DFT results

Within DFT (r2SCAN), LaRh3Sb (Imma) is found to have an interband ε2 (0.5 eV) of 65, an interband ε2 (0.75 eV) of 50, an interband ε2 (1 eV) of 48, an interband ε2 (1.25 eV) of 32, an interband ε2 (1.5 eV) of 30 and an interband ε2 (2 eV) of 22.
Ge on As's site in CsAsSe2 (Pbca) was studied in r2SCAN+rVV10 with HSE06 band edges, where its transition level above valence band (0/-1) equals 0.95 eV and its transition level below conduction band (0/-1) equals 1.05 eV.
Within rev-vdW-DF2, MgZr2Al (I4/mmm) is found to have a volume of 20.2 Å³ per atom.
Within r2SCAN+SOC, Lu(CH3ON)2(HCO2)3 (C2) is found to have a valence spin splitting of 0.00 meV and a conduction spin splitting of 1 meV.
Within DFT (r2SCAN), Hf7ZrO16 (P1) is found to have an electronic permittivity by r2SCAN of 4.74.
A (01-1) slab of zinc ultraphosphate (P-1) (O (out of 3 O) termination above 2 O (out of 3 O) and O, from the bulk band edges) was studied in DFT (r2SCAN), where its surface electron affinity equals 3.90 eV.
BaMgZn (P2_1/c) was studied in DFT (r2SCAN), where its formation energy equals -0.12 eV per atom.
Within DFT (r2SCAN), the Cu 2p core level of alpha-copper pyrovanadate (reference: copper, in space group 225) (remark: Divalent Cu's line probably comes out about 2 eV too low, so even the shift's sign may be wrong) is found to have an initial state part of the shift of -0.78 eV.
Antisite S on the F sublattice (SF) in PbFCl-type NdSF was studied in hybrid DFT (HSE06) (remark: 4f levels left out), where its transition level above valence band (+1/-1) equals 1.03 eV and its transition level below conduction band (+1/-1) equals 1.13 eV.
Experiment gives BaSi2O5 (Pnma) a refractive index of 1.617 (sanbornite (β, orthorhombic), at 589 nm, single value for biaxial crystal). Within DFT (r2SCAN), low-barium disilicate is found to have an electronic permittivity of 2.56, an ionic permittivity of 4.96, a refractive index of 1.60, a birefringence of 0.028, a reflectance below the gap of 0.053 and an electronic polarisability of 10.3 Å³ per formula unit.
N-type carriers in BaScSe2F (P4/mmm) was studied in r2SCAN+SOC, where its highest power factor over relaxation time (300 K) equals 4.6 ×10¹⁰ W/(m K² s), its highest power factor over relaxation time (600 K) equals 13 ×10¹⁰ W/(m K² s) and its highest power factor over relaxation time (900 K) equals 24 ×10¹⁰ W/(m K² s).
CdMn2SnO6 (R3) was studied in PET-OMat-S (machine-learned potential), where its volume equals 12.0 Å³ per atom.
GdIr4B4 (P4_2/n) was studied in DFT (r2SCAN), where its field gradient Vzz (Gd) equals 12.8 ×10²¹ V/m², its field gradient's asymmetry (Gd) equals 0.00, its quadrupole coupling size (Gd) equals 394 MHz, its highest NQR line (Gd) equals 197 MHz, its field gradient Vzz (B) equals 1.38 ×10²¹ V/m² and its field gradient's asymmetry (B) equals 0.66.
Mg2Zn4Ga3 (P-1) was studied in DFT (r2SCAN), where its interband ε2 (0.5 eV) equals 79, its interband ε2 (0.75 eV) equals 57, its interband ε2 (1 eV) equals 45, its interband ε2 (1.25 eV) equals 64, its interband ε2 (1.5 eV) equals 60 and its interband ε2 (2 eV) equals 35.
CaRh2Ge2 (I4/mmm) was studied in DFT (r2SCAN), where its plasma energy (a) equals 3.8 eV and its plasma energy (c) equals 5.2 eV.
Within r2SCAN+U, KLiNp2Br8 (P-1) is found to have a sizes of spin moments (with spin-orbit coupling, Np) of 3.64 μB and a net spin moment (with spin-orbit coupling) of 7.76 μB per formula unit.
Within r2SCAN+SOC, n-type carriers in gallium(III) sulfide (Imm2) is found to have a Seebeck coefficient at 300 K (doping 1e+18 per cm³) of -328 μV/K, a Seebeck coefficient at 300 K (doping 1e+19 per cm³) of -148 μV/K and a Seebeck coefficient at 300 K (doping 1e+20 per cm³) of -47 μV/K.
CuTe2 (Pa-3) was studied in rev-vdW-DF2, where its magnetic moment equals 0.00 μB per atom.
SrLaFe2O6 (R32) was studied in r2SCAN+U, where its unscreened plasma energy of free electrons equals 2.50 eV, its lowest plasmon equals 1.31 eV, its width of clear window above plasmon equals 0.00 eV, its sunlight absorbed by an opaque piece equals 74 %, its daylight through a 10 nm film equals 79 % and its width of hyperbolic range equals 0.00 eV.
Sc2OsPb (P4/mmm) was studied in DFT (r2SCAN), where its formation energy equals -0.52 eV per atom.
Ti2CrNiRh2Al2 (P-4m2) was studied in DFT (r2SCAN), where its field gradient Vzz (Ti) equals -0.22 ×10²¹ V/m², its field gradient's asymmetry (Ti) equals 0.27, its quadrupole coupling size (Ti) equals 1.34 MHz, its highest NQR line (Ti) equals 0.284 MHz, its field gradient Vzz (Cr) equals 0.38 ×10²¹ V/m² and its field gradient's asymmetry (Cr) equals 0.00.
Within r2SCAN shifted to the HSE06 gap, Y6TeO12 (R-3) is found to have an onset of direct absorption at 1 per μm of 4.93 eV, a computed onset above band gap of 0.17 eV, an onset of direct absorption at 10 per μm of 6.07 eV, a direct absorption at 589 nm of 0.00 per μm and an efficiency of an ideal solar cell 0.5 μm thick by direct absorption of 0.0 %.
Ca3Y3MnSe8 (R-3m) was studied in r2SCAN+rVV10, where its mean Bader charge (Ca) equals 1.47 e, its mean Bader charge (Y) equals 1.90 e, its mean Bader charge (Mn) equals 1.18 e and its mean Bader charge (Se) equals -1.41 e.
Tl3In3GeBr8 (R-3m) was studied in r2SCAN+rVV10, where its field gradient Vzz (Tl) equals 6.11 ×10²¹ V/m², its field gradient's asymmetry (Tl) equals 0.45, its field gradient Vzz (In) equals 2.34 ×10²¹ V/m², its field gradient's asymmetry (In) equals 0.40, its quadrupole coupling size (In) equals 43.6 MHz and its highest NQR line (In) equals 7.18 MHz.